Calculated properties

[WC] NbAu4 [I4/m], (110) surface, 13.5 Å film: density of states within about 0.2 eV of the Fermi level = 0.637 states/eV per atom
[DFT (r2SCAN)] cubic Hf3Ta3N [Fd-3m, no. 227]: wavelength (dip in reflectance) = 540 nm, reflectance (dip in reflectance) = 49 %
[r²SCAN+rVV10] glassy Ta2O5–PbO–Nb2O5 (42.6 mol% Ta2O5, 52.9 mol% PbO, 4.4 mol% Nb2O5) (remark: a learned potential made the glass; this method failed its lab check; its conductivities tend to be low): Allen-Feldman thermal conductivity (600 K) = 0.604 W/(m K)
[r²SCAN with HSE06 band edges] anorthite (CaAl2Si2O8) [P-1], Mg on Al's site, site 2i at 0.02 0.78 0.56, in the growth that favours it most (remark: further charges may be stable): formation energy with Fermi level in mid gap = 0.69 eV
[DFT (r2SCAN)] trigonal Zr10GaSb6 [P-31m, no. 162]: colour CIELAB (L*) = 75, colour CIELAB (a*) = 2, colour CIELAB (b*) = 4, colour CIELAB (C*) = 5
[r²SCAN+DMFT at 600 K with a fixed double counting] tetragonal Hf3Co4Ru2Sn3 [I4/mmm, no. 139], double counting: fixed, bands: r2scan, kelvin: 600: magnetic ions' share of the states at the poorer edge of the gap by DMFT, taken as 0 if there is no gap or a wide band sets it = 0.00 %
[PBEsol+DMFT] FeCo7 [P-6m2]: calculated band gap = 0.00 eV
[r²SCAN+rVV10] triclinic C16H20Cl2FeMnN6O2 [P-1, no. 2]: magnetisation = 0.13 T